Calculated properties

- Ir$_5$Co$_7$ (space group P3m1): PBEsol (remark: not the ground state) conventional cell volume (12 atoms) 146.4 Å³
- AgHg2AsBr2 (space group P21): r2SCAN unit cell volume (Z = 4) 723.8 Å³
- rock-salt CsBr (space group Fm-3m): WC cell volume V 370.1 Å³, number of atoms in the cell 8
- chalcopyrite ZnSnAs2 (space group I-42d): PBEsol unit-cell volume (Z = 4) 401.5 Å³
- beta-Li$_3$N (space group P6$_3$/mmc): PET-OMat-S+D3(BJ) (machine-learned potential) unit cell volume (Z = 2) 63.54 Å³, volume per atom 7.942 Å³
- CsPbI$_2$Br (space group Pmmm): PET-MAD-S 1.6 (machine-learned potential) volume of the conventional unit cell (5 atoms) 228.1 Å³, volume per atom 45.62 Å³
- tetragonal perovskite PbTiO$_3$: PET-OMAD-S (machine-learned potential) cell volume V (Z = 1) 63.05 Å³, volume per atom 12.61 Å³
- BeCdSnO$_4$ (space group I-4): HSE06 unit cell volume (14 atoms) 189.1 Å³, volume per atom 13.51 Å³
- FeCoNi$_2$ (space group P4/mmm): EAM (force field) volume of the unit cell 44.59 Å³, number of formula units Z 1
- LiAlRe$_2$O$_8$ (space group Cmmm): r2SCAN unit cell volume 244.3 Å³, number of formula units Z 2
- zinc-blende GaSb: PET-MAD-S 1.6+D3(BJ) (machine-learned potential) unit cell volume (8 atoms) 227.3 Å³, volume per atom 28.41 Å³
- Li6Cu8Zn15 (space group R-3m): r2SCAN unit cell volume (hexagonal axes, 87 atoms) 1108 Å³